Computed values

In4GaAsSb4 in R3m, No. 160 by PET-OMat-S (machine-learned potential) => unit cell volume (hexagonal axes, 30 atoms) 1016 Å³
InGaTe2 in R-3m, No. 166 by r2SCAN => unit cell volume (hexagonal axes) 332.9 Å³, number of formula units Z 3
SnGeO4 in Pmn21, No. 31 by PBE => unit cell volume 133.7 Å³, number of formula units Z 2
GeSb2Se4 in R3m by LDA => unit cell volume (hexagonal axes, 21 atoms) 524.6 Å³